Q: What does r2SCAN meta-GGA give for Zr3SnS [Pnma, orthorhombic]?
A: The ωp is 2.11 eV, the root mean square (RMS) electron velocity on the Fermi surface is 3.00 ×10⁵ m/s, the interconnect figure of merit ρλ is 35.5 ×10⁻¹⁶ Ω m², the ωp,min is 1.87 eV, the maximum plasma energy ħω_p is 2.43 eV and the ρλ product along the best axis is 26.1 ×10⁻¹⁶ Ω m².